DFT results

1. Pb2SnTiO6 in Pmm2: SevenNet-0 (machine-learned potential) volume of the unit cell 151.1 Å³, number of formula units Z 1
2. CuSrSb in P6₃/mmc, no. 194: PBEsol unit cell volume (Z = 2) 150.2 Å³, volume per atom 25.04 Å³